When T2-MgAl2C2 (P-3m1) is calculated with DFT-PBEsol, the lowest optical phonon at the zone centre (negative if imaginary) is 220.7 cm⁻¹, the mean lattice thermal conductivity at 300 K is 17.98 W/(m K), the lattice thermal conductivity across the c axis at 300 K is 20.01 W/(m K), the lattice thermal conductivity along the c axis at 300 K is 13.90 W/(m K) and the mean lattice thermal conductivity at 300 K with a single isotope of each element is 18.45 W/(m K).

We ran DFT-PBE on magnesium germanium nitride (R-3m) (-1.6% [0001] uniaxial strain) and found that its lowest optical phonon at the zone centre (negative if imaginary) is 210.7 cm⁻¹, its mean electronic relative permittivity is 6.326, its long-wavelength refractive index (mean over directions) is 2.515 and its birefringence (extraordinary less ordinary index) is -0.239.

When TaHfC$_2$ (P4/nmm) is calculated with MACE-MPA-0 (machine-learned potential), the lowest optical phonon at the zone centre (negative if imaginary) is 111.2 cm⁻¹.

When thorium monosilicide (P6$_3$/mmc) (-1.5% [0001] uniaxial strain) is calculated with PET-OMat-S (machine-learned potential), the lowest optical phonon at the zone centre (negative if imaginary) is 59.16 cm⁻¹.

When TaTiCN (P4/mmm) is calculated with PET-OMAD-S (machine-learned potential), the lowest optical phonon at the zone centre (negative if imaginary) is 191.5 cm⁻¹.

When AuGaNBr (R3m) is calculated with PET-OMAD-S (machine-learned potential), the lowest optical phonon at the zone centre (negative if imaginary) is -61.16 cm⁻¹.

When LiZnPS4 (I-4) (at 1.5 GPa) is calculated with DFT-PBEsol, the lowest optical phonon at the zone centre (negative if imaginary) is 80.90 cm⁻¹, the mean lattice thermal conductivity at 300 K is 3.705 W/(m K), the lattice thermal conductivity across the c axis at 300 K is 3.395 W/(m K), the lattice thermal conductivity along the c axis at 300 K is 4.325 W/(m K) and the mean lattice thermal conductivity at 300 K with a single isotope of each element is 3.734 W/(m K).

We ran DFT-PBEsol on wurtzite magnesium selenide (P6$_3$mc) ((0001) in-plane biaxial strain of +1%) and found that its lowest optical phonon at the zone centre (negative if imaginary) is 55.86 cm⁻¹, its mean lattice thermal conductivity at 300 K is 17.49 W/(m K), its lattice thermal conductivity across the c axis at 300 K is 16.61 W/(m K), its lattice thermal conductivity along the c axis at 300 K is 19.27 W/(m K) and its mean lattice thermal conductivity at 300 K with a single isotope of each element is 18.74 W/(m K).

We ran DFT-PBEsol on ordered Mg$_{0.5}$Zn$_{0.5}$O (R-3m) (+0.8% [1-100] uniaxial strain) and found that its lowest optical phonon at the zone centre (negative if imaginary) is 155.9 cm⁻¹.

When monteponite (cadmium oxide) ((111) in-plane biaxial strain of +1.5%) is calculated with DFT (r2SCAN), the lowest optical phonon at the zone centre (negative if imaginary) is 245.3 cm⁻¹.

We ran PET-OMat-S (machine-learned potential) on ordered Sc$_{0.6}$In$_{0.2}$Al$_{0.2}$N (R3m) and found that its lowest optical phonon at the zone centre (negative if imaginary) is 94.87 cm⁻¹.

We ran DFT (r2SCAN) on ZnLiGe (P6$_3$mc) and found that its lowest optical phonon at the zone centre (negative if imaginary) is 63.05 cm⁻¹.